According to GGA-PBEsol, C15 Ni2Zr has a unit-cell volume (Z = 8) of 324.6 Å³. At the LDA level, BiSO (I4/mmm) shows a unit-cell volume (12 atoms) of 218.8 Å³. At the HSEsol level, BeMg3Po4 (I-42m) shows a unit-cell volume (16 atoms) of 526.9 Å³ and a volume per atom of 32.93 Å³. At the r²SCAN level, Na5VO8S (Pmn21) shows a unit-cell volume (30 atoms) of 458.7 Å³ and a volume per atom of 15.29 Å³.